{"formula": "Sc₄RbAs₂Te₃", "sg": "#187", "xc": "r2SCAN meta-GGA", "volume of the unit cell (Z = 1) [Å³]": 263.1}